Computed values

formula  space group  expt.  functional  remark  result
Ba₄Nb₃O₁₀  I4/mmm, #139  -  r²SCAN  -  isochoric heat capacity (50 K) 70 J/(mol K); isochoric heat capacity (100 K) 167 J/(mol K); isochoric heat capacity (200 K) 294 J/(mol K); isochoric heat capacity (298 K) 352 J/(mol K); isochoric heat capacity (600 K) 403 J/(mol K); isochoric heat capacity (1000 K) 416 J/(mol K)
Sc₆PtGa₅  Cmmm, #65  -  r²SCAN  -  energy above hull 62 meV/atom; cohesive energy 4.41 eV/atom; states at Fermi level 0.48 per eV per atom; unenhanced Sommerfeld coefficient 13.6 mJ/(mol K²); density 6.07 g/cm³; formation energy with spin-orbit coupling -0.736 eV/atom
germanium-silicon-sulfur glass (50 at.% Ge, 20 at.% Si and 30 at.% S)  -  -  r²SCAN+rVV10  a learned potential made the glass  vibrational entropy at 300 K 3.57 k_B per atom; zero-point energy 42.1 meV/atom
zinc blende germanium carbide (GeC)  F4̄3m, #216  -  PET-OMAD-S (machine-learned potential)  -  mean linear thermal expansion coefficient at 300 K 3.657 10⁻⁶/K; mean Grüneisen parameter at 300 K 0.841; heat capacity at constant pressure at 300 K 33.28 J/(mol K); entropy at 298.15 K 29.28 J/(mol K)
Ag2MgGeSe4  I-4  -  r²SCAN+rVV10  -  vibrational entropy (50 K) 68.0 J/(mol K); vibrational entropy (100 K) 143.2 J/(mol K); vibrational entropy (200 K) 253.6 J/(mol K); vibrational entropy (298 K) 326.4 J/(mol K); vibrational entropy (600 K) 462.4 J/(mol K); vibrational entropy (1000 K) 563.2 J/(mol K)
AlTaNi₂  P4/mmm, #123  AlTaNi2 (Heusler, Fm-3m): Sommerfeld coefficient = 10.008 mJ/(mol K²)  PBEsol+DMFT  -  electronic heat capacity coefficient γ 6.680 mJ/(mol K²)
Mg₇Ga  P6̄m2, #187  -  r²SCAN  -  energy above hull 37 meV/atom; cohesive energy 1.88 eV/atom; states at Fermi level 0.35 per eV per atom; unenhanced Sommerfeld coefficient 6.56 mJ/(mol K²); density 2.33 g/cm³
Ba3Zn4Si4  Immm  -  r²SCAN  -  energy above hull 28 meV/atom; cohesive energy 3.19 eV/atom; states at Fermi level 0.23 per eV per atom; unenhanced Sommerfeld coefficient 6.1 mJ/(mol K²); density 4.97 g/cm³
Fe₃Sn  Pmmn, #59  -  r²SCAN  -  energy above hull 115 meV/atom; cohesive energy 4.20 eV/atom; states at Fermi level 0.49 per eV per atom; unenhanced Sommerfeld coefficient 4.68 mJ/(mol K²); density 8.39 g/cm³; formation energy with spin-orbit coupling 0.116 eV/atom
SrSiF  R3̄m, #166  -  r²SCAN  -  vibrational entropy (50 K) 5.7 J/(mol K); vibrational entropy (100 K) 23.1 J/(mol K); vibrational entropy (200 K) 57.6 J/(mol K); vibrational entropy (298 K) 83.4 J/(mol K); vibrational entropy (600 K) 132.9 J/(mol K); vibrational entropy (1000 K) 170.4 J/(mol K)
La₇Pt₂Au₂  Imm2, #44  -  r²SCAN  -  energy above hull 43 meV/atom; cohesive energy 4.96 eV/atom; states at Fermi level 0.95 per eV per atom; unenhanced Sommerfeld coefficient 24.6 mJ/(mol K²); density 8.66 g/cm³; formation energy with spin-orbit coupling -0.800 eV/atom
Co₃Sn₂ co-doped with Pd (4 of 12 Co sites) and Zn (2 of 8 Sn sites)  -  -  r²SCAN  it fails the test of stability  volume change on forming from the elements -7.33 %; heat of formation -0.133 eV/atom; energy above competing phases 0.12 eV/atom